## monoclinic Ca2VF8 (#12)
r2SCAN+U shifted to the HSE06 gap results
refractive index at 589 nm (along b): 1.51
refractive index at 589 nm (at 47° from c): 1.54
refractive index at 589 nm (at 27° from a): 1.61

## orthorhombic ZnInAlF6 (#74)
r2SCAN shifted to the HSE06 gap results
refractive index at 589 nm (along a): 1.68
refractive index at 589 nm (along b): 1.63
refractive index at 589 nm (along c): 1.65

## K2C5O9N8 (P-1)
r2SCAN shifted to the HSE06 gap results
refractive index at 589 nm (at 16° from b): 1.69
refractive index at 589 nm (at 24° from a): 1.95
refractive index at 589 nm (at 15° from c): 2.00

## orthorhombic La3Cr2CmV2O12 (#25)
r2SCAN+U shifted to the HSE06 gap results
refractive index at 589 nm (along a): 2.38
refractive index at 589 nm (along b): 2.34
refractive index at 589 nm (along c): 2.28

## tetragonal Cs4IrO4 (#87)
r2SCAN+rVV10 shifted to the HSE06 gap results
refractive index at 589 nm (across c): 2.13
refractive index at 589 nm (along c): 1.92

## Al4(PO4)3(OH)3 (C2/c)
r2SCAN shifted to the HSE06 gap results
refractive index at 589 nm (at 17° from c): 1.60
refractive index at 589 nm (at 29° from a): 1.61
refractive index at 589 nm (along b): 1.62
experiment: refractive index = 1.639 (trolleite, at 589 nm, middle principal value)

## monoclinic K2TiSi6O15 (#9)
r2SCAN shifted to the HSE06 gap results
refractive index at 589 nm (at 16° from a): 1.60
refractive index at 589 nm (along b): 1.61
refractive index at 589 nm (at 33° from c): 1.62
experiment: K2TiSi6O15 (davanite, P-1): refractive index = 1.623 (at 589 nm, least principal value)

## monoclinic LaBi3Fe4O12 (#6)
r2SCAN+U shifted to the HSE06 gap results
refractive index at 589 nm (along b): 2.63
refractive index at 589 nm (at 24° from c): 2.63
refractive index at 589 nm (at 25° from a): 2.66

## monoclinic Rb2SiSeS2 (#12)
r2SCAN+rVV10 shifted to the HSE06 gap results
refractive index at 589 nm (along b): 1.91
refractive index at 589 nm (perpendicular to the bc plane): 2.01
refractive index at 589 nm (along c): 2.06

## Sr3AcV2O8 (C2)
r2SCAN+U shifted to the HSE06 gap results
refractive index at 589 nm (at 43° from a): 1.47
refractive index at 589 nm (at 44° from c): 2.13
refractive index at 589 nm (along b): 2.12

## tetragonal SrMg3SnN4 (#88)
r2SCAN shifted to the HSE06 gap results
refractive index at 589 nm (across c): 2.43
refractive index at 589 nm (along c): 2.38

## rhombohedral RbAuI2 (#166)
r2SCAN+rVV10 shifted to the HSE06 gap results
refractive index at 589 nm (across c): 1.62
refractive index at 589 nm (along c): 1.93

## hexagonal tungsten sulfide selenide (#187)
r2SCAN+rVV10 shifted to the HSE06 gap results
refractive index at 589 nm (across c): 4.54
refractive index at 589 nm (along c): 3.16

## Cs3Nd2BiSe6 (C2/m)
r2SCAN+rVV10 shifted to the HSE06 gap results
refractive index at 589 nm (perpendicular to the ab plane): 2.53
refractive index at 589 nm (along b): 2.73
refractive index at 589 nm (along a): 2.73

## Cs2PbO3 (Cmcm)
r2SCAN shifted to the HSE06 gap results
refractive index at 589 nm (along a): 1.99
refractive index at 589 nm (along b): 2.02
refractive index at 589 nm (along c): 2.03

## orthorhombic NaCuUTe3 (#63)
r2SCAN+rVV10 shifted to the HSE06 gap results
refractive index at 589 nm (along a): 3.53
refractive index at 589 nm (along b): 3.05
refractive index at 589 nm (along c): 4.00